First-principles data

With r²SCAN, we obtain for Mg2MnN4Ti (P2/m, #10) an electrons per atom (filled shells, Mn 3d) of 5.0, a band centre from the valence band top (filled shells, Mn 3d) of -3.63 eV, an electrons per atom (filled shells, Ti 3d) of 2.2, a band centre from the valence band top (filled shells, Ti 3d) of -3.66 eV, an electrons per atom (filled shells, N 2p) of 4.5 and a band centre from the valence band top (filled shells, N 2p) of -3.25 eV.

Calculations on Co2GeLaP (I4mm, #107) with r²SCAN yield an electrons per atom (filled shells, Ge 4s) of 1.4, a band centre from the Fermi level (filled shells, Ge 4s) of -9.15 eV, an electrons per atom (filled shells, Ge 4p) of 2.9, a band centre from the Fermi level (filled shells, Ge 4p) of -3.33 eV, an electrons per atom (filled shells, P 3p) of 3.7 and a band centre from the Fermi level (filled shells, P 3p) of -4.44 eV.